Computed values

Q: What does r2SCAN meta-GGA give for TaNiPt [Ama2, No. 40]?
A: The V/N is 14.6 A^3/atom.

Task: estimate the r2SCAN meta-GGA result for Y2InSn3 [Cmmm, No. 65].
Answer: ρλ along the worst axis 19.2 ×10⁻¹⁶ Ω m²

Task: estimate the DFT-LDA result for Ba2IrH5 [I4mm, No. 107].
Answer: wavenumber of the lowest-lying optical phonon at the Brillouin zone centre (negative if imaginary) 89.02 cm-1

Q: What does r²SCAN shifted to the HSE06 gap + spin-orbit coupling give for PbSbO2At [Cmcm, No. 63]?
A: The RI at 589 nm (along a) is 3.17, the n (E ∥ b, λ = 589 nm) is 2.99 and the refractive index along the c axis at 589 nm is 3.36.

Q: What does r²SCAN+rVV10 give for the Cd2Be3Se4S (1 0 0) surface [Cmc2_1, No. 36]?
A: The γ_surf is 0.52 J/m^2.

Task: estimate the rVV10 result for C5H5NO3S [P2_1/c, No. 14] (at 2 GPa) (remark: without LO-TO splitting).
Answer: maximum zone-center phonon frequency (no LO-TO splitting) 3199 cm-1

Q: What does r2SCAN meta-GGA give for Rh2CoAl [P4/mmm, No. 123]?
A: The absorption cross section per particle volume (C_abs/V) for a small sphere immersed in water, 400 to 700 nm is 12 μm²/μm³ and the absorption cross section per particle volume (C_abs/V) for a small sphere immersed in water, 700 to 1350 nm is 5.0 μm²/μm³.

Task: estimate the r2SCAN meta-GGA result for Ca4Hf4O11 [Pm].
Answer: C46 -1.1 GPa

Q: What does r2SCAN meta-GGA give for SrMg(SO4)2 [R-3]?
A: The mean force-constant self-term for Sr is 64 N/m, the mean force-constant self-term for Mg is 150 N/m, the mean force-constant self-term for S is 1278 N/m and the mean force-constant self-term for O is 375 N/m.

Task: estimate the r2SCAN meta-GGA result for Zn12InAl6 [R-3m].
Answer: hyperbolic window width 0.00 eV and mean imaginary part of the interband dielectric function from 800 to 2500 nm 109

Q: What does derived from Berry phases for the Born charges (r²SCAN) give for Ba3Sc2IrO9 [P-3m1, No. 164]?
A: The maximum principal-axis Born charge Z* for Sc is 6.55 e.

Q: What does DFT (PBEsol) give for InAlPSb [P222_1, No. 17]?
A: The shear sound speed (polycrystalline) is 2.543 km/s and the Debye temperature (elastic) is 281.7 K.

Task: estimate the r2SCAN meta-GGA result for a neutral molybdenum vacancy in CaMoO4 [I4_1/amd, No. 141] (48-atom cell).
Answer: net spin magnetic moment per cell 6 Bohr magnetons and largest on-site spin moment 1.413 Bohr magnetons

Q: What does r²SCAN + spin-orbit coupling give for holes in Ag2MgSiSe4 [I-42m, No. 121]?
A: The Seebeck coefficient at 900 K and a carrier concentration of 1e+18 cm⁻³ is 750 μV K⁻¹, the Seebeck coefficient at 900 K and a carrier concentration of 1e+19 cm⁻³ is 560 μV K⁻¹, the Seebeck coefficient at 900 K and a carrier concentration of 1e+20 cm⁻³ is 362 μV K⁻¹ and the Seebeck coefficient at 900 K and a carrier concentration of 1e+21 cm⁻³ is 174 μV K⁻¹.

Task: estimate the r2SCAN meta-GGA result for AlPaGeO6 [P-31c, No. 163].
Answer: modulus of the oxygen nuclear quadrupole coupling e²Qq/h 3.49 MHz and highest zero-field quadrupole resonance frequency of the O nuclei 0.935 MHz

Task: estimate the HSE06 hybrid DFT result for ThH2Br2 [R-3m, No. 166].
Answer: calculated monolayer band gap 3.82 eV